At the r²SCAN level, Cu9Ge (space group P-1) shows a DOS at E_F of 0.27 per eV per atom.